We ran r2SCAN with spin-orbit coupling in second variation on Fe<sub>6</sub>SiP<sub>2</sub> (space group P-6) and found that its orbital magnetic moment of the most magnetic atom (r2SCAN) is 0.046 μ_B.